{"compound": "Na2MgGeO4", "space_group": "Pc", "method": "HSE", "theoretical least direct gap [eV]": 5.26}
{"compound": "FInMo₂O₇", "space_group": "P2/c", "method": "r²SCAN", "electrons per atom (filled shells, In 5s)": 0.4, "band centre from the valence band top (filled shells, In 5s) [eV]": -5.59, "electrons per atom (filled shells, In 5p)": 0.6, "band centre from the valence band top (filled shells, In 5p) [eV]": -3.98, "electrons per atom (filled shells, Mo 4d)": 3.3, "band centre from the valence band top (filled shells, Mo 4d) [eV]": -3.89}
{"compound": "Nb₂Rh₂InSb (niobium rhodium indium antimonide)", "space_group": "I-42d", "method": "GGA-PBEsol", "formation energy [eV per atom]": -0.4}
{"compound": "OSeZr", "space_group": "P2₁3", "method": "r²SCAN", "bulk over shear modulus": 2.43, "longitudinal sound speed [km/s]": 5.78, "transverse sound speed [km/s]": 2.98, "mean sound speed [km/s]": 3.34, "Debye temperature [K]": 389, "minimum lattice thermal conductivity [W/(m K)]": 1.0}
{"compound": "Tl3Ac2ScSe6", "space_group": "C2/m", "method": "r2SCAN+rVV10", "energy above hull [meV/atom]": 51, "cohesive energy [eV/atom]": 4.48, "density [g/cm³]": 7.07, "formation energy with spin-orbit coupling [eV/atom]": -1.510}
{"compound": "tricobalt tetrasulfide", "space_group": "Fd-3m", "method": "r2SCAN+D3", "spin moment of Co [μB]": 1.94}
{"compound": "Ge(111)–TaSi₂ interface", "method": "r²SCAN", "interface energy [J/m²]": 2.02}
{"compound": "Al₂SSe₃Zn", "space_group": "P1", "system": "temperature: 300 K", "method": "r²SCAN", "median free path (heat carriers) [nm]": 150, "median speed (heat carriers) [km/s]": 2.6, "median lifetime (heat carriers) [ps]": 54}
{"compound": "C16H8Cl2N2O2S2", "space_group": "P-1", "method": "r2SCAN+rVV10", "energy above hull [meV/atom]": 279, "cohesive energy [eV/atom]": 5.31, "density [g/cm³]": 1.83}
{"compound": "amorphous Al60Hf31Ta9 oxide", "method": "r2SCAN+rVV10", "remark": "a learned potential made the glass", "mean Born charge (Al) [e]": 2.94, "mean Born charge (Hf) [e]": 4.71, "mean Born charge (O) [e]": -2.12, "mean Born charge (Ta) [e]": 5.25}
{"compound": "Sr2Zn3In", "space_group": "Cm", "method": "r²SCAN", "field gradient Vzz (In) [×10²¹ V/m²]": 5.00, "field gradient's asymmetry (In)": 0.28, "quadrupole coupling size (In) [MHz]": 93.4, "highest NQR line (In) [MHz]": 15.5}
{"compound": "ordered Mg₀.₅Hg₀.₅S", "space_group": "P-4m2", "method": "r²SCAN", "electronic permittivity by r2SCAN": 5.62}
{"compound": "Ba₃Pd₂In₉ intermetallic", "space_group": "Immm", "method": "r²SCAN", "unscreened plasma energy of free electrons [eV]": 2.72, "least unscreened plasma energy over polarisations [eV]": 2.31, "lowest plasmon [eV]": 10.74, "plasmonic quality −ε1/ε2 at 633 nm": 0.16, "sunlight absorbed by an opaque piece [%]": 39, "daylight through a 10 nm film [%]": 24}
{"compound": "PdAg₂GaF₆ (palladium silver gallium fluoride)", "space_group": "P-1", "method": "GGA-PBEsol", "formation energy [eV per atom]": -1.5}
{"compound": "ordered Hf₀.₅Zr₀.₅O₂", "space_group": "Pc", "system": "yttrium-on-hafnium substitution neighboring an yttrium-on-hafnium substitution, ordered alloy", "method": "PBE0", "remark": "the host may rearrange around Y_Hf–Y_Hf(+2); the host may rearrange around Y_Hf–Y_Hf(+1)", "transition level above valence band (+2/+1) [eV]": 0.86}
{"compound": "CaMg₂Au₂ intermetallic", "space_group": "I4/mmm", "method": "r²SCAN", "mean interband ε2 from 800 to 2500 nm": 36}